First-principles data

Pb4CdSe5 (space group I4/mmm), on the lattice of CdSn4Se5 by r²SCAN → elastic tensor component C33 154.8 GPa, elastic tensor component C44 13.76 GPa, isotropic Poisson ratio (VRH) 0.306, longitudinal wave velocity of the polycrystalline aggregate 3.553 km s⁻¹, v_t (polycrystal) 1.877 km s⁻¹, Debye temperature derived from elastic moduli 208.9 K